Calculated properties

crystal, symmetry, functional, remark, bulk over shear modulus, longitudinal sound speed [km/s], transverse sound speed [km/s], mean sound speed [km/s], Debye temperature [K], minimum lattice thermal conductivity [W/(m K)]
Zr4InGa, P4/mcc, r²SCAN, "metallic, and in good metals electrons carry most of the heat", 2.06, 4.99, 2.71, 3.02, 323, 0.74
Ca3AuZn2, P4/mmm, r²SCAN, "metallic, and in good metals electrons carry most of the heat", 1.96, 3.70, 2.04, 2.28, 235, 0.52